Calculated properties

Q: What does PET-OMAD-S+D3(BJ) (machine-learned potential) give for hexagonal SnZnTe₂ (P6₃mc, #186)?
A: The shear modulus (Hill average) is 14.94 GPa, the Young's modulus (Hill average) is 38.95 GPa, the elastic constant C11 is 58.73 GPa, the elastic constant C12 is 24.09 GPa, the elastic constant C13 is 15.08 GPa and the elastic constant C33 is 72.02 GPa.